First-principles data

Q: What does GGA-PBEsol give for ordered BaSe0.5Te0.5 (R-3m)?
A: The unit-cell volume (hexagonal axes, 12 atoms) is 459.8 Å³.

Task: estimate the HSE result for Br4 I2 K2 Te1 (I4/m).
Answer: unit-cell volume 701.2 Å³, number of formula units Z 2 and volume per atom 38.96 Å³

Task: estimate the WC result for F2 S1 Sn1 (P4/mmm).
Answer: unit-cell volume (Z = 1) 84.05 Å³

Q: What does r²SCAN+rVV10 give for Ag2 Ba1 Ge1 Te4 (I222)?
A: The unit-cell volume is 511.4 Å³ and the number of atoms in the cell is 16.

Q: What does r²SCAN+rVV10 give for Al2 Ni3 Pd1 Ti2 (P-4m2)?
A: The unit-cell volume (8 atoms) is 104.4 Å³.

Q: What does r²SCAN give for Si4 Ti2 W3 (P21/c)?
A: The unit-cell volume is 264.2 Å³ and the number of atoms in the cell is 18.

Q: What does r²SCAN give for In2 S2 Se1 (R-3m)?
A: The unit-cell volume (hexagonal axes, 15 atoms) is 365.2 Å³ and the volume per atom is 24.35 Å³.

Task: estimate the r²SCAN result for Rh5 Sn3 (Cmmm).
Answer: unit-cell volume 256.5 Å³, number of atoms in the cell 16 and volume per atom 16.03 Å³